{"formula": "Sc10Sb3Te3", "sg": "P-62m", "case": "indium incorporated on the scandium sublattice (next to 3 Sb, 2 Sc and 3 Te), site fraction 1/20", "xc": "DFT-r2SCAN", "ΔE_sub [eV]": 1.65}
{"formula": "Ag2NOF7", "sg": "P1", "xc": "r2SCAN+rVV10", "modulus of elasticity in shear [GPa]": 7, "elastic modulus [GPa]": 19}
{"formula": "PbLiKO3", "sg": "P21/m", "xc": "DFT-HSE06", "calculated band gap Eg [eV]": 2.68}
{"formula": "Y4CuAu3", "sg": "Pmm2", "xc": "DFT-r2SCAN", "zz component of the Cu electric-field-gradient tensor in its principal axis system [×10²¹ V/m²]": 3.13, "Cu quadrupolar asymmetry parameter ηQ": 0.86, "unsigned quadrupole coupling constant (QCC) of Cu [MHz]": 16.7, "highest zero-field quadrupole resonance frequency of the Cu nuclei [MHz]": 9.29}
{"formula": "Nb2Na2SeS3", "sg": "P3m1", "xc": "DFT-r2SCAN", "energy above the convex hull [meV per atom]": 7, "energy of cohesion [eV atom⁻¹]": 4.67, "density [g/cm^3]": 4.57}
{"formula": "B19 RhMo", "case": "(100) plane strained biaxially by +1%", "xc": "DFT-PBEsol", "mean density of states in a window of roughly ±0.2 eV centred on EF [states/eV per atom]": 0.816, "mean magnitude of the group velocity on the Fermi surface [10⁵ m/s]": 4.874, "strain energy Es [meV per atom]": 4.747, "mean in-plane stress σ∥ (positive = tensile) [GPa]": 5.473}
{"formula": "Pt4SeS3", "sg": "Pm-3m", "xc": "DFT-r2SCAN", "calculated band gap Eg [eV]": 0.00}
{"formula": "W6Ti3Hf5", "sg": "Pm", "xc": "DFT-PBEsol", "mean density of states in a window of roughly ±0.4 eV centred on EF [states/eV per atom]": 1.295}
{"formula": "PdLiTe (110) surface", "sg": "F-43m", "xc": "RPBE", "E_ads(H) from RPBE [eV]": 0.34, "E_ads(S) from RPBE [eV]": 0.22, "RPBE adsorption energy difference E_ads(H) − E_ads(S) [eV]": 0.13}
{"formula": "lanthanum oxyorthosilicate (La2SiO5)", "sg": "P21/c", "case": "silicon-site vacancy, growth conditions most conducive to defect formation", "xc": "r2SCAN with HSE06 band edges", "remark": "further charges may be stable", "defect formation energy at the valence band maximum (q = +3) [eV]": 0.02, "defect formation energy at the valence band maximum (q = +2) [eV]": 0.79, "defect formation energy at the valence band maximum (q = +1) [eV]": 2.35, "defect formation energy at the valence band maximum (q = 0) [eV]": 3.89, "defect formation energy at the valence band maximum (q = -1) [eV]": 6.18, "defect formation energy at the valence band maximum (q = -2) [eV]": 8.35}
{"formula": "AuSrSi3", "sg": "I4mm", "xc": "revTPSS", "enthalpy of formation [eV atom⁻¹]": -0.41}
{"formula": "AuAs3Te4", "sg": "I4/mmm", "xc": "r2SCAN+rVV10", "interband contribution to ε2 at 3 eV": 4.0, "interband contribution to ε2 at 5 eV": 1.7}
{"formula": "SnCdSeTe", "sg": "P63mc", "case": "on the lattice of SnZnSeTe", "xc": "rVV10", "lowest zone-centre optic mode frequency (negative when imaginary) [cm⁻¹]": 17.26}
{"formula": "Remeika phase Sn13Ir4Sr3", "xc": "DFT-r2SCAN", "cell volume per atom [Å³/atom]": 24.1}
{"formula": "MoP", "sg": "P-6m2", "xc": "DFT-r2SCAN", "vib. free energy (50 K) [meV per atom]": 54, "vib. free energy (100 K) [meV per atom]": 53, "vib. free energy (200 K) [meV per atom]": 44, "vib. free energy (298 K) [meV per atom]": 27, "vib. free energy (600 K) [meV per atom]": -65, "vib. free energy (1000 K) [meV per atom]": -243}
{"formula": "Y2Ba3O5F2", "sg": "I4/mmm", "xc": "diffusion Monte Carlo on cohesion (with LDA's fixed nodes)", "cohesive energy E_coh from diffusion quantum Monte Carlo [eV atom⁻¹]": 6.03}
{"formula": "NbAu3Se2Te2", "sg": "Cmm2", "case": "keeping the Ag3NbSe2Te2 lattice", "xc": "DFT-PBEsol", "lowest zone-centre optic mode frequency (negative when imaginary) [cm⁻¹]": 37.94}
{"formula": "AlInCu2S4", "sg": "I-42m", "case": "aluminum on the indium site, growth conditions most conducive to defect formation", "xc": "r2SCAN with HSE06 band edges", "defect formation energy at the valence band maximum (q = 0) [eV]": 0.15}
{"formula": "Zn2Au6Cr", "sg": "P-1", "xc": "DFT-r2SCAN", "magnetization M [Bohr magnetons per atom]": 0.00}
{"formula": "TaMn2Se6", "sg": "C2/m", "xc": "r2SCAN+rVV10", "layer exfoliation energy [meV/Å^2]": 22.2, "exfoliation energy E_exf (dispersion term omitted) [meV/Å^2]": 5.4}
{"formula": "RhRu2Ta3", "sg": "P4/mmm", "xc": "DFT-r2SCAN", "modulus of elasticity in shear [GPa]": 85.4, "elastic modulus [GPa]": 231, "Poisson's ratio": 0.35, "density [g/cm^3]": 14.9, "hydrostatic bulk modulus [GPa]": 260, "universal anisotropy index (5G_V/GR + KV/KR − 6)": 0.19}
{"formula": "K3NbO(PO4)2", "sg": "P21/c", "xc": "DFT-r2SCAN", "hole effective mass along the c axis [m_e]": 18}
{"formula": "hafnon (hafnium silicate)", "case": "hafnium-site vacancy paired with a hydrogen interstitial", "xc": "DFT-r2SCAN", "remark": "the host may rearrange around v_Hf–H_i(+1)", "transition level (-/+) above Ev [eV]": 0.48}
{"formula": "CaAl2Si2-type Mg2BaAs2", "xc": "r2SCAN+SOC", "intrinsic S at T = 900 K (DOS scattering model) [μV/K]": -195}
{"formula": "Zn2Pt3Hf", "sg": "P-3m1", "xc": "DFT-r2SCAN", "plasma energy ħω_p [eV]": 4.84, "Fermi velocity vF (rms) [×10⁵ m/s]": 5.87, "figure of merit ρ0λ [×10⁻¹⁶ Ω m²]": 13.3, "plasma frequency along the direction where it is lowest [eV]": 3.60, "ħω_p (max) [eV]": 5.35, "figure of merit ρλ along the optimal transport axis [×10⁻¹⁶ Ω m²]": 11.3}
{"formula": "scandium(III) telluride (Sc2Te3)", "sg": "C2/m", "case": "holes", "xc": "r2SCAN+SOC", "remark": "The undoped crystal's own electrons and holes change the coefficient by 10 μV/K or more up to 10¹⁹ per cm³ at 300 K, up to 10²⁰ at 600 K and up to 10²⁰ at 900 K, and the second set's often at heavier doping and lower temperature too. Those values, of which some even have their sign reversed, hang on the overlap, and on giving electrons and holes the same relaxation time. r2SCAN can close a real gap. HSE06 gives these bands a gap of 0.22 eV", "(S²σ/τ)_max at T = 300 K [×10¹⁰ W/(m K² s)]": 2.6, "(S²σ/τ)_max at T = 600 K [×10¹⁰ W/(m K² s)]": 7.5, "(S²σ/τ)_max at T = 900 K [×10¹⁰ W/(m K² s)]": 14}
{"formula": "AgGaSnTe4", "sg": "I-4", "xc": "r2SCAN+rVV10", "modulus of elasticity in shear [GPa]": 15.4, "elastic modulus [GPa]": 39.5, "Poisson's ratio": 0.28, "density [g/cm^3]": 5.83, "hydrostatic bulk modulus [GPa]": 30.0, "universal anisotropy index (5G_V/GR + KV/KR − 6)": 1.1}
{"formula": "silicon disulfide (SiS2)", "sg": "P21/c", "xc": "r2SCAN+rVV10", "dE_g/dP [meV/GPa]": -67.0, "calculated dE_g/d ln V [eV]": 1.04, "calculated slope of the minimum direct gap vs. ln(V/V0) [eV]": 1.14, "hydrostatic bulk modulus [GPa]": 15.5}
{"formula": "Cu2Al2TeS3", "sg": "C2", "case": "interstitial H, in the growth that favours it most", "xc": "r2SCAN with HSE06 band edges", "defect formation energy at the valence band maximum (q = +1) [eV]": 0.87, "defect formation energy at the valence band maximum (q = 0) [eV]": 1.73, "defect formation energy at the valence band maximum (q = -1) [eV]": 2.94}
{"formula": "PtCaN", "sg": "P42/mmc", "case": "+4.5% equibiaxial strain in (110), other strain components zero", "xc": "DFT-HSE06", "calculated band gap Eg [eV]": 0.00}
{"formula": "SnSi3", "sg": "P-3m1", "case": "at 1.5 GPa", "xc": "DFT-r2SCAN", "lowest zone-centre optic mode frequency (negative when imaginary) [cm⁻¹]": 49.94, "mean phonon thermal conductivity κph at a temperature of 300 K [W/(m·K)]": 52.91, "300 K lattice thermal conductivity (LTC) transverse to the c axis [W/(m·K)]": 61.61, "κph ∥ c at 300 K [W/(m·K)]": 35.53, "average lattice thermal conductivity of the isotopically pure crystal at 300 K [W/(m·K)]": 59.66}
{"formula": "SnGe3 (010) surface", "sg": "Imm2", "case": "13.7-Å-thick slab passivated with hydrogen", "xc": "DFT (LDA)", "vacuum work function [eV]": 4.26}